Simulation summary

With DFT-r2SCAN, we obtain for Ti2NbC in R-3m a unscreened plasma energy of free electrons of 4.30 eV, a least unscreened plasma energy over polarisations of 4.09 eV, a lowest plasmon of 9.79 eV, a sunlight absorbed by an opaque piece of 44 %, a daylight through a 10 nm film of 27 % and a width of hyperbolic range of 0.00 eV.

Calculations on electron carriers in ordered Ga₀.₁₂₅Al₀.₈₇₅N in Cm with HSE06 with spin–orbit coupling yield a highest power factor over relaxation time (300 K) of 2.2 ×10¹⁰ W/(m K² s), a highest power factor over relaxation time (600 K) of 6.2 ×10¹⁰ W/(m K² s) and a highest power factor over relaxation time (900 K) of 11 ×10¹⁰ W/(m K² s).

With r2SCAN+SOC, we obtain for Ta₂WB₂(100) in P4/mbm (15.2 Å thick film) a work function of 4.29 eV.

Calculations on Sr2Pt6BSb in R-3m with DFT-r2SCAN yield a colour CIELAB (L*) of 81, a colour CIELAB (a*) of -2, a colour CIELAB (b*) of 7 and a colour CIELAB (C*) of 8.

With r2SCAN+rVV10, we obtain for La3SbTe2 in C2/c a states at the Fermi level per eV per atom of its element (La 5d) of 0.74, a states at the Fermi level per eV per atom of its element (La 4f) of 0.16, a states at the Fermi level per eV per atom of its element (Sb 5s) of 0.003, a states at the Fermi level per eV per atom of its element (Sb 5p) of 0.094, a states at the Fermi level per eV per atom of its element (Te 5s) of 0.003 and a states at the Fermi level per eV per atom of its element (Te 5p) of 0.062.

Calculations on Ni₂HfGeO₆ in R3 with r2SCAN+U yield a bulk modulus of 216 GPa.

Calculations on ScNi₆Zn₆ in Immm with DFT-r2SCAN yield a width of hyperbolic range of 0.00 eV and a mean interband ε2 from 800 to 2500 nm of 47.

With DFT-r2SCAN, we obtain for a neutral Zr vacancy in wurtsalt ZnZrN2 in P3m1 (Zr-rich) a change of net moment of 0.0 μB.

Calculations on RbGdHgTe3 in Cmcm with r2SCAN+rVV10 yield a volume of 35.2 Å³/atom.

Calculations on ZnCoRhO4 in P4122 with DFT-r2SCAN yield a shear modulus of 77 GPa and a Young's modulus of 206 GPa.

With DFT-r2SCAN, we obtain for Co₄AgGa₅ in P4/mmm a plasma frequency of 4.38 eV, a rms Fermi velocity of 5.79 ×10⁵ m/s, a resistivity times mean free path of 15.1 ×10⁻¹⁶ Ω m², a lowest plasma frequency of 2.85 eV, a highest plasma frequency of 4.98 eV and a resistivity times mean free path along best axis of 11.6 ×10⁻¹⁶ Ω m².

Calculations on a-SiCaZnZrOx (Si:Ca:Zn:Zr = 63:14:12:11) with r2SCAN+rVV10 (remark: a learned potential made the glass) yield a Cahill-Pohl minimum thermal conductivity at 300 K of 0.97 W/(m K), a Cahill-Pohl minimum thermal conductivity at high temperature of 1.1 W/(m K), a longitudinal speed of sound of 5.32 km/s and a transverse speed of sound of 3.07 km/s.